When Ni8AlB2 (C2/m) is calculated with r²SCAN, the nearest neighbours (Ni–B) is 2.02 Å and the nearest neighbours (Ni–Al) is 2.35 Å.

When TiTaAu4 (P4/mmm) is calculated with r²SCAN, the nearest neighbours (Ti–Au) is 2.80 Å and the nearest neighbours (Ta–Au) is 2.85 Å.

When AgBiCr2O8 (P-3m1) is calculated with r²SCAN, the nearest neighbours (Cr–O) is 1.58 Å, the nearest neighbours (Bi–O) is 2.32 Å and the nearest neighbours (Ag–O) is 2.50 Å.

We ran r²SCAN on NiRh2 (Cmcm) and found that its nearest neighbours (Ni–Ni) is 2.60 Å, its nearest neighbours (Ni–Rh) is 2.60 Å and its nearest neighbours (Rh–Rh) is 2.61 Å.

When LuAuIn (P-62m) is calculated with r²SCAN, the nearest neighbours (Au–In) is 2.80 Å and the nearest neighbours (Lu–Au) is 3.03 Å.

When DyAlGe (Cmcm) is calculated with r²SCAN, the nearest neighbours (Al–Ge) is 2.71 Å and the nearest neighbours (Dy–Ge) is 2.93 Å.

When TlSrFeCl5 (C2/c) is calculated with r2SCAN+U+rVV10, the nearest neighbours (Fe–Cl) is 2.33 Å, the nearest neighbours (Sr–Cl) is 2.77 Å and the nearest neighbours (Tl–Cl) is 3.00 Å.

We ran r²SCAN on V3WMn2 (P4/mmm) and found that its nearest neighbours (V–Mn) is 2.58 Å and its nearest neighbours (V–W) is 2.63 Å.

We ran r²SCAN on BaRu4Sn6 (I-42m) and found that its nearest neighbours (Ru–Sn) is 2.59 Å and its nearest neighbours (Ba–Sn) is 3.44 Å.

We ran r2SCAN+rVV10 on Na3Pu2Cl8 (C2/m) and found that its nearest neighbours (Na–Cl) is 2.69 Å and its nearest neighbours (Pu–Cl) is 2.75 Å.

When CrO(PO4) (P4/n) is calculated with r2SCAN+U+rVV10, the nearest neighbours (P–O) is 1.53 Å and the nearest neighbours (Cr–O) is 1.54 Å.

We ran r²SCAN on TiNiIrZn (I-4m2) and found that its nearest neighbours (Ni–Zn) is 2.61 Å, its nearest neighbours (Ti–Ir) is 2.61 Å and its nearest neighbours (Ti–Ni) is 2.61 Å.

We ran r2SCAN+U on ZrWO4 (I41/amd) and found that its nearest neighbours (W–O) is 2.16 Å and its nearest neighbours (Zr–O) is 2.19 Å.

When Na2Cr2AsSe6 (C2/m) is calculated with r²SCAN, the nearest neighbours (Cr–Se) is 2.53 Å, the nearest neighbours (As–Se) is 2.61 Å and the nearest neighbours (Na–Se) is 2.99 Å.

When TlInBr3 (P21/c) is calculated with r2SCAN+rVV10, the nearest neighbours (In–Br) is 2.56 Å and the nearest neighbours (Tl–Br) is 3.23 Å.

When Ba3Fe2ScO9 (P-3m1) is calculated with r2SCAN+U, the nearest neighbours (Fe–O) is 1.90 Å, the nearest neighbours (Sc–O) is 2.10 Å and the nearest neighbours (Ba–O) is 2.80 Å.

When NaLiHfBr6 (P-31c) is calculated with r2SCAN+rVV10, the nearest neighbours (Hf–Br) is 2.61 Å, the nearest neighbours (Li–Br) is 2.70 Å and the nearest neighbours (Na–Br) is 2.93 Å.

We ran r²SCAN on Zr2Co3 (Cmce) and found that its nearest neighbours (Co–Co) is 2.32 Å and its nearest neighbours (Zr–Co) is 2.64 Å.

We ran r2SCAN+U on Tb2Cu(SO4)2(OH)4 (P21/c) and found that its nearest neighbours (H–O) is 0.97 Å, its nearest neighbours (S–O) is 1.45 Å, its nearest neighbours (Cu–O) is 1.95 Å and its nearest neighbours (Tb–O) is 2.34 Å.

We ran r²SCAN on ordered Sr0.5Ca1.5Ge (Pmc21) and found that its nearest neighbours (Ca–Ge) is 2.98 Å and its nearest neighbours (Sr–Ge) is 3.23 Å.

When KCuRhF6 (Imma) is calculated with r2SCAN+U, the nearest neighbours (Cu–F) is 1.86 Å, the nearest neighbours (Rh–F) is 1.98 Å and the nearest neighbours (K–F) is 2.79 Å.

When Mg14MnSb (P-6m2) is calculated with r²SCAN, the nearest neighbours (Mg–Mn) is 3.08 Å, the nearest neighbours (Mg–Mg) is 3.09 Å and the nearest neighbours (Mg–Sb) is 3.16 Å.

When Y3Mg4Pd4 (Immm) is calculated with r²SCAN, the nearest neighbours (Mg–Pd) is 2.65 Å and the nearest neighbours (Y–Pd) is 2.96 Å.

When cubic BaBiO3 (Fm-3m) is calculated with r²SCAN, the nearest neighbours (Bi–O) is 2.11 Å and the nearest neighbours (Ba–O) is 3.09 Å.